Computed values

We ran PET-OMat-S (machine-learned potential) on Ca2MnO3 (space group Immm) (+3.6% uniaxial strain along [010], other dimensions held) and found that its E_strained − E_unstrained is 9.066 meV/atom and its axial stress under uniaxial loading (tensile positive) is 5.706 GPa.

We ran DFT (r2SCAN) on MnFe4 (space group I4/m, No. 87) and found that its mean Bader charge on manganese atoms is 0.29 e and its mean Bader charge on iron atoms is -0.07 e.

When Ge_{Hg} in Hg2GeO4 (space group Fddd, No. 70) (in equilibrium with the phases into which the crystal would decompose) is calculated with r2SCAN+rVV10 with HSE06 band edges (remark: further charges may be stable), the energy of formation for net charge 0 with the electron chemical potential at the VBM is 2.81 eV.

We ran DFT (r2SCAN) on Mg2Al (space group C2/m, No. 12) and found that its unscreened Drude plasma energy is 7.90 eV, its lowest of the three principal unscreened plasma energies is 7.54 eV, its lowest plasmon energy is 12.46 eV, its plasmonic figure of merit −ε′/ε″ at 633 nm is 2.4, its percentage of solar radiation absorbed by an opaque slab is 11 % and its VLT (10 nm film) is 17 %.